orthorhombic Ba3Au2Al3 (Cmcm, No. 63)
functional: DFT (r2SCAN)
resistivity × MFP, worst axis: 35.1 ×10⁻¹⁶ Ω m²

rhombohedral NiCrTe3 (R-3, No. 148)
functional: DFT (r2SCAN)
resistivity × MFP, worst axis: 36.2 ×10⁻¹⁶ Ω m²
degree of spin polarization of the current: 68 %

Ca3Cu2Ga4 (C2/m)
functional: DFT (r2SCAN)
resistivity × MFP, worst axis: 33.1 ×10⁻¹⁶ Ω m²

Ta6Mo (R-3m)
functional: DFT (r2SCAN)
resistivity × MFP, worst axis: 7.55 ×10⁻¹⁶ Ω m²